DFT results

crystal; symmetry; system; method; result
Hf2ZrVS8; P2/m; substitutional nitrogen impurity at the sulfur site (next to 2 Hf and 1 V), 1 in 16; r2SCAN meta-GGA; "density of states within about 0.4 eV of the Fermi level 0.113 states/eV per atom; spin polarisation near the Fermi level 63.19 %; net spin moment of the cell 1 μB; largest spin moment on one atom 1.075 μB"
PtCu6Zn; P4/mmm; neutral Zn vacancy, 32-atom cell; BEEF-vdW; density of states within about 0.4 eV of the Fermi level 0.295 states/eV per atom